Simulation summary

crystal & symmetry & method & result \\
\hline
Zr$_{3}$MgC$_{2}$N$_{2}$ & R$\bar{3}$m & r2SCAN & unit cell volume (hexagonal axes) 295.2 Å³; number of formula units Z 3 \\
TaTlSe$_{3}$ & Pnma & HSE06+D3 & volume of the conventional unit cell (20 atoms) 486.4 Å³; volume per atom 24.32 Å³ \\
CuAl2-type NiTa$_{2}$ & I4/mcm & r2SCAN & cell volume V 185.4 Å³; number of atoms in the cell 12 \\
VTi$_{2}$FeO$_{7}$ & P$\bar{1}$ & r2SCAN+U & volume of the conventional unit cell 229.9 Å³; number of formula units Z 2 \\
Ru$_{3}$WAl$_{2}$Ti$_{2}$ & P4mm & rMS-RPBEl & unit-cell volume (Z = 1) 115.3 Å³ \\
rhombohedral molybdenum diboride & - & r2SCAN & cell volume V (hexagonal axes) 164.1 Å³; number of atoms in the cell 18 \\
Sn$_{3}$Pt$_{2}$IrLa$_{3}$ & P$\bar{6}$2m & r2SCAN & unit cell volume 212.8 Å³; number of atoms in the cell 9 \\
Fe$_{4}$CrB$_{2}$Si & I4/mcm & PBEsol & cell volume V (32 atoms) 305.6 Å³; volume per atom 9.549 Å³ \\
Al$_{5}$Rh & P4/mmm & PET-OMat-S (machine-learned potential) & unit cell volume 93.72 Å³; number of formula units Z 1; volume per atom 15.62 Å³ \\
Pb$_{3}$TeSe$_{2}$ & C2/c & r2SCAN+rVV10 & unit cell volume (24 atoms) 736.1 Å³ \\
Ga$_{2}$BeS$_{4}$ & I$\bar{4}$ & PBEsol & unit cell volume (14 atoms) 262.1 Å³; volume per atom 18.72 Å³ \\
TiSc$_{4}$O$_{8}$ & C2/m & r2SCAN-L & cell volume V 317.1 Å³; number of atoms in the cell 26 \\
Ru$_{3}$HfB & Pm$\bar{3}$m & HSE06 & unit cell volume (Z = 1) 67.64 Å³; volume per atom 13.53 Å³ \\
TaWRe2P4 & Fmm2 & PBEsol & unit cell volume (Z = 4) 455.7 Å³; volume per atom 14.24 Å³ \\
NiCu3Al & I4mm & PBEsol & cell volume V (10 atoms) 116.5 Å³ \\
BiSn$_{3}$Cu$_{4}$Ba$_{2}$ & P$\bar{4}$m2 & LDA & cell volume 226.4 Å³; number of formula units Z 1 \\
TlVI3 & P63/mmc & r2SCAN+rVV10 & unit cell volume (Z = 2) 349.5 Å³; volume per atom 34.95 Å³ \\
HfSc$_{3}$N$_{4}$ & I4/mmm & r2SCAN & volume of the unit cell 182.1 Å³; number of formula units Z 2 \\
Sn$_{2}$NiCu$_{4}$Ag & Pm & PET-OMat-S (machine-learned potential) & unit cell volume (8 atoms) 119.9 Å³; volume per atom 14.99 Å³ \\
SnBeSe2 & P63mc & rVV10 & cell volume V (8 atoms) 194.6 Å³ \\
Zr3N4 & R-3m & PBEsol & volume of the unit cell (hexagonal axes, Z = 3) 252.6 Å³; volume per atom 12.03 Å³ \\
AlGa$_{2}$InSb$_{3}$As & Amm2 & HSE06 & unit cell volume 462.6 Å³; number of atoms in the cell 16 \\
InFe$_{4}$Zr$_{3}$ & C2/m & PET-OMat-S (machine-learned potential) & unit cell volume 249.0 Å³; number of atoms in the cell 16 \\
Sn$_{2}$Hf$_{2}$S$_{3}$TeSe$_{4}$ & Pm & PBE+D3(BJ) & volume of the unit cell 301.2 Å³; number of formula units Z 1; volume per atom 25.10 Å³ \\